Computed values

crystal	space group	system	method	remark	result	measured
ZnPd6Mo	P4/mmm	-	r²SCAN-L	-	density of states N(E) averaged over approximately EF ± 0.2 eV 0.541 states/eV per atom	-
AlPt2Sc3	Immm	-3% biaxial strain in the (001) plane	r²SCAN+SOC	-	density of states N(E) averaged over approximately EF ± 0.2 eV 0.539 states/eV per atom; strain energy 18.81 meV/atom; direction-averaged in-plane stress σip (positive for tension) -5.625 GPa	-
YMg2As2	P-3m1	-	DFT (r2SCAN)	-	density of states N(E) averaged over approximately EF ± 0.2 eV 0.316 states/eV per atom	-
AlIn2P2As	P-3m1	-	hybrid DFT (HSE06)	-	density of states N(E) averaged over approximately EF ± 0.2 eV 0.294 states/eV per atom	-
GaInAg2La4	R-3m	-	AM05	-	density of states N(E) averaged over approximately EF ± 0.2 eV 1.133 states/eV per atom	-
ZnPd4Co	P4/mmm	at 6 GPa	DFT-PBEsol	-	density of states N(E) averaged over approximately EF ± 0.2 eV 0.748 states/eV per atom; spin polarisation of the electronic states near the Fermi level -52.43 %; largest local magnetic moment (spin contribution) 2.005 μB; magnetocrystalline anisotropy energy (MAE, easy axis positive) -0.061 meV/atom; magnetocrystalline anisotropy energy density (positive for an easy axis) -0.743 MJ/m³; orbital moment of the most magnetic element 0.099 μB	-
Co4MoTi5	P4/mmm	+2.25% biaxial strain in the (001) plane	DFT-PBEsol	-	density of states N(E) averaged over approximately EF ± 0.2 eV 1.027 states/eV per atom; strain energy 13.22 meV/atom; direction-averaged in-plane stress σip (positive for tension) 7.516 GPa	-
Pb4Fe4LaCa	P4/mmm	-	DFT-PBEsol	-	density of states N(E) averaged over approximately EF ± 0.2 eV 0.758 states/eV per atom; spin polarisation of the electronic states near the Fermi level -15.95 %; largest local magnetic moment (spin contribution) 2.621 μB	-
SnW5	Cmmm	-	DFT-PBEsol	-	density of states N(E) averaged over approximately EF ± 0.2 eV 0.753 states/eV per atom	-
B20 CrSi	-	+3% biaxial strain in the (111) plane	BEEF-vdW	doubtful: the average over energy may be far from the value at the Fermi level itself, and can even change the other way	density of states N(E) averaged over approximately EF ± 0.2 eV 1.162 states/eV per atom	-
AuBa	Pnma	-	DFT (r2SCAN)	-	density of states N(E) averaged over approximately EF ± 0.2 eV 0.632 states/eV per atom	-
NiCo4Mn	P2/m	-	DFT (r2SCAN)	-	density of states N(E) averaged over approximately EF ± 0.2 eV 0.644 states/eV per atom; spin polarisation of the electronic states near the Fermi level -54.68 %; largest local magnetic moment (spin contribution) 3.567 μB	-
In2Ag	P4/mmm	-	DFT (r2SCAN)	-	density of states N(E) averaged over approximately EF ± 0.2 eV 0.314 states/eV per atom; intraband plasma frequency ωp (isotropic average) 7.365 eV; bare in-plane plasma frequency ωp,ab 7.675 eV; intraband plasma energy for polarisation parallel to the c axis 6.701 eV; bulk resistivity × MFP, directional mean 11.70 10⁻¹⁶ Ω m²; resistivity–mean free path product in the basal plane 11.16 10⁻¹⁶ Ω m²	-
Mg2Ru2P	P4/mbm	(100) surface, 12.0 Å film	HSEsol	-	density of states N(E) averaged over approximately EF ± 0.2 eV 0.206 states/eV per atom	-
Ga3CdSc2	P3m1	-	optB88-vdW	-	density of states N(E) averaged over approximately EF ± 0.2 eV 0.471 states/eV per atom	-
FeB-type TiSi	Pnma	+1% biaxial strain in the (001) plane	DFT-PBEsol	-	density of states N(E) averaged over approximately EF ± 0.2 eV 0.298 states/eV per atom; strain energy 2.948 meV/atom; direction-averaged in-plane stress σip (positive for tension) 3.230 GPa	-
Al4Fe3Mn2	P-3m1	at 12 GPa	DFT (LDA)	-	density of states N(E) averaged over approximately EF ± 0.2 eV 0.961 states/eV per atom; spin polarisation of the electronic states near the Fermi level -18.18 %; largest local magnetic moment (spin contribution) 1.240 μB	-
Ni2Co3Ru	P3m1	-	optB88-vdW	-	density of states N(E) averaged over approximately EF ± 0.2 eV 1.226 states/eV per atom; spin polarisation of the electronic states near the Fermi level -49.71 %; largest local magnetic moment (spin contribution) 1.653 μB	-
hcp Ru	P63/mmc	+0.8% biaxial strain in the (0001) plane	sX-LDA	-	density of states N(E) averaged over approximately EF ± 0.2 eV 0.668 states/eV per atom; average Fermi velocity 8.759 10⁵ m/s	-
Ga2Co2Yb	I4/mmm	-3% biaxial strain in the (001) plane, other dimensions held	DFT (LDA)	-	density of states N(E) averaged over approximately EF ± 0.2 eV 0.604 states/eV per atom; strain energy 19.93 meV/atom; direction-averaged in-plane stress σip (positive for tension) -7.522 GPa	-
Heusler Co2MnSi	Fm-3m	-	PBEsol+SOC	-	density of states N(E) averaged over approximately EF ± 0.2 eV 0.301 states/eV per atom; largest local magnetic moment (spin contribution) 2.944 μB; max. abs. orbital moment on a single atom 0.027 μB	ordered moment = 3.57 μB (Heusler, for Mn)
Cu2Ta2Si2AsP	P4mm	-	AM05	-	density of states N(E) averaged over approximately EF ± 0.2 eV 0.368 states/eV per atom	-
Ga2Ir2Cd	P4/mbm	on the lattice of MgIr2Ga2	SCAN	-	density of states N(E) averaged over approximately EF ± 0.2 eV 0.240 states/eV per atom	-
RhRuTi6	I4/mmm	on the lattice of Zr6RuRh	DFT-PBEsol	-	density of states N(E) averaged over approximately EF ± 0.2 eV 1.614 states/eV per atom; Voigt–Reuss–Hill shear modulus 29.62 GPa; Young's modulus (Voigt–Reuss–Hill average) 73.23 GPa; C11 94.28 GPa; C12 37.39 GPa; C13 22.94 GPa	-